Computed values

| Crystal | Symmetry | Functional | Remark | Result |
|---|---|---|---|---|
| Al2NP | P-4m2 | DFT-PBE | - | conventional cell volume 60.21 Å³; number of atoms in the cell 4 |
| rock-salt strontium oxide | - | rev-vdW-DF2 | - | unit cell volume (8 atoms) 137.8 Å³; volume per atom 17.22 Å³ |
| Mo3VN4 | #187 | DFT-r2SCAN | - | unit-cell volume (8 atoms) 77.88 Å³ |
| Tl3NbSe4 | I-43m | revTPSS | - | cell volume V 488.7 Å³; number of formula units Z 2; volume per atom 30.54 Å³ |
| VIr2Rh | P4/mmm | DFT-PBEsol | - | unit cell volume 54.03 Å³; number of formula units Z 1; volume per atom 13.51 Å³ |
| IrZrB | #62 | DFT-r2SCAN | - | volume of the unit cell (12 atoms) 164.9 Å³ |
| V2Ca2S3O3 | #42 | DFT-r2SCAN | not the ground state; doubtful: it relaxed to a cell whose proportions differ from the given one's by over 8% | cell volume 631.8 Å³; number of atoms in the cell 40 |
| 3C-silicon carbide | - | Vashishta (force field) | - | unit cell volume 82.78 Å³; number of atoms in the cell 8 |
| Al2Pt9Ge | #164 | SevenNet-l3i5 (machine-learned potential) | - | cell volume V (Z = 1) 183.0 Å³ |
| GaInSrAs2 | #164 | r2SCAN+rVV10 | - | cell volume V (Z = 2) 261.3 Å³ |
| PtNiSi | #189 | AM05 | doubtful: it relaxed to a cell whose proportions differ from the given one's by over 8% | unit-cell volume (Z = 3) 114.0 Å³; volume per atom 12.66 Å³ |
| RuWTa4 | #123 | MACE-MPA-0 (machine-learned potential) | - | unit cell volume 102.3 Å³; number of atoms in the cell 6 |
| TaN | P63/mmc | rSCAN | - | unit cell volume (8 atoms) 85.79 Å³; volume per atom 10.72 Å³ |
| Co7Fe | #187 | SevenNet-l3i5 (machine-learned potential) | - | unit-cell volume (8 atoms) 86.52 Å³ |
| LiCu2SbS4 | I-42m | HSEsol | - | unit cell volume (Z = 2) 314.8 Å³; volume per atom 19.68 Å³ |
| AlFe3Nb2 | #194 | DFT-r2SCAN | - | cell volume (12 atoms) 166.2 Å³ |
| SnAl2CdO6 | #187 | DFT (LDA) | - | unit-cell volume (Z = 1) 119.2 Å³ |
| NpLa2Na3S6 | #12 | r2SCAN+rVV10 | - | conventional cell volume 590.9 Å³; number of formula units Z 2 |
| PbPdY2 | #11 | DFT-PBEsol | - | volume of the conventional unit cell (Z = 2) 199.2 Å³; volume per atom 24.90 Å³ |
| C14 Laves phase TiFe2 | P63/mmc | RPBE | doubtful | unit cell volume 158.8 Å³; number of atoms in the cell 12 |
| NbAsS5 | #2 | r2SCAN+rVV10 | - | conventional cell volume 610.1 Å³; number of atoms in the cell 28; volume per atom 21.79 Å³ |
| CuPd6Mn5 | #71 | DFT-r2SCAN | - | unit cell volume (24 atoms) 347.3 Å³ |
| Sc2Se | P63/mmc | DFT-r2SCAN | - | unit cell volume 137.3 Å³; number of formula units Z 2; volume per atom 22.88 Å³ |
| Sr2TeCl2 | #164 | DFT-r2SCAN | - | conventional cell volume (5 atoms) 161.4 Å³ |
| Sc2AsP | #166 | DFT-r2SCAN | - | volume of the conventional unit cell (hexagonal axes) 235.7 Å³; number of formula units Z 3 |
| Zn2La | #191 | DFT-r2SCAN | - | cell volume V 68.58 Å³; number of formula units Z 1 |
| hexagonal zinc telluride | #186 | DFT-r2SCAN | - | cell volume V (Z = 2) 114.3 Å³ |
| NbGdNaKO5 | #129 | DFT-r2SCAN | - | unit-cell volume (Z = 2) 263.2 Å³; volume per atom 14.62 Å³ |
| MnCuRbF6 | #2 | r2SCAN+U | - | unit-cell volume (Z = 2) 272.3 Å³ |
| Os2GdAs2 | #129 | PBE+U | - | volume of the conventional unit cell 182.6 Å³; number of formula units Z 2 |
| TiLaGe | #129 | PET-OMat-S (machine-learned potential) | - | unit cell volume (6 atoms) 144.7 Å³ |
| C3H6N2S | #14 | rVV10 | - | unit cell volume (96 atoms) 891.9 Å³ |